We ran r2SCAN meta-GGA on the N_i defect in half-Heusler NiZnSb and found that its partial atomic volume of a single added N atom is 14.2 Å3 and its net spin moment change of the simulation cell after inserting one nitrogen atom is 0.00 μ_B.